{"compound": "TaMoN2", "space_group": "No. 31", "method": "PBEsol", "unit-cell volume (8 atoms) [Å³]": 97.67}
{"compound": "C10H7P3", "space_group": "No. 2", "method": "HSE06+D3", "volume of the unit cell (Z = 2) [Å³]": 520.4, "volume per atom [Å³]": 13.01}
{"compound": "EuTl2", "space_group": "No. 194", "method": "MACE-MPA-0 (machine-learned potential)", "unit cell volume [Å³]": 187.7, "number of formula units Z": 2}
{"compound": "wurtzite beryllium telluride", "method": "r2SCAN+rVV10", "unit cell volume [Å³]": 89.64, "number of formula units Z": 2, "volume per atom [Å³]": 22.41}
{"compound": "Ni7Al2Si2", "space_group": "No. 187", "method": "PBE", "unit cell volume [Å³]": 131.4, "number of formula units Z": 1}
{"compound": "InN", "space_group": "F-43m", "method": "r²SCAN", "volume of the conventional unit cell (8 atoms) [Å³]": 124.9}
{"compound": "copper(I) tetrathiophosphate (Cu3PS4)", "space_group": "No. 31", "method": "r2SCAN+D3", "volume of the conventional unit cell (16 atoms) [Å³]": 269.1}
{"compound": "TiPtS4", "space_group": "P-3m1", "method": "r2SCAN+D3(BJ)-ATM", "unit cell volume (Z = 1) [Å³]": 116.5, "volume per atom [Å³]": 19.42}
{"compound": "HfTa", "space_group": "No. 164", "method": "r²SCAN", "volume of the unit cell [Å³]": 80.69, "number of formula units Z": 2, "volume per atom [Å³]": 20.17}
{"compound": "K3NaTe2O6", "space_group": "No. 147", "method": "r²SCAN", "unit cell volume [Å³]": 219.5, "number of formula units Z": 1}
{"compound": "Ta2VTiSi4", "space_group": "Pmm2", "method": "PBEsol", "volume of the conventional unit cell (8 atoms) [Å³]": 117.4}
{"compound": "K4FeTe3", "space_group": "No. 36", "method": "r²SCAN", "volume of the unit cell [Å³]": 1160, "number of formula units Z": 4}
{"compound": "Sc2Co3Ge4", "space_group": "No. 64", "method": "r²SCAN", "unit cell volume (36 atoms) [Å³]": 520.9}
{"compound": "Ge5Si7", "space_group": "P3m1", "method": "PBEsol", "cell volume (12 atoms) [Å³]": 254.3, "volume per atom [Å³]": 21.19}
{"compound": "Hf11MoN16", "space_group": "No. 3", "method": "HSEsol", "volume of the conventional unit cell (Z = 1) [Å³]": 292.0, "volume per atom [Å³]": 10.43}
{"compound": "HfWSi", "space_group": "Ima2", "method": "vdW-DF-C09", "cell volume V (12 atoms) [Å³]": 193.8}
{"compound": "Ba2ZrPbO6", "space_group": "No. 123", "method": "SevenNet-l3i5 (machine-learned potential)", "unit cell volume (10 atoms) [Å³]": 159.2}
{"compound": "PtCuAl", "space_group": "No. 164", "method": "r²SCAN", "unit-cell volume (6 atoms) [Å³]": 81.76, "volume per atom [Å³]": 13.63}
{"compound": "ordered ZnSe0.75Te0.25", "space_group": "No. 1", "method": "PET-OMat-S+D3(BJ) (machine-learned potential)", "volume of the unit cell [Å³]": 192.4, "number of atoms in the cell": 8}
{"compound": "Cd3Sc3Bi3SeS2", "space_group": "No. 8", "method": "PET-OMat-S (machine-learned potential)", "unit-cell volume [Å³]": 790.3, "number of atoms in the cell": 24}
{"compound": "Ba2TiSnO6", "space_group": "No. 225", "method": "rigid-ion Morse (force field)", "unit cell volume [Å³]": 536.0, "number of atoms in the cell": 40}
{"compound": "Mg2CdZnTe4", "space_group": "No. 38", "method": "LDA", "volume of the unit cell [Å³]": 500.1, "number of formula units Z": 2, "volume per atom [Å³]": 31.26}
{"compound": "ordered K0.5Na1.5ThP2", "space_group": "No. 164", "method": "r2SCAN+rVV10", "cell volume V [Å³]": 523.2, "number of atoms in the cell": 20}
{"compound": "Ti5VRhNi", "space_group": "No. 25", "method": "PBEsol", "unit cell volume (8 atoms) [Å³]": 115.7}